r²SCAN+U predicts that Ca3CoMnO6 [C2/c, monoclinic] has a Mn quadrupolar coupling constant CQ (absolute value) of 5.25 MHz and a highest nuclear quadrupole resonance frequency of manganese of 1.39 MHz.
DFT (LDA) gives HfKO6ScTi [F-43m, cubic] a volume per atom of 12.0 Å³/atom.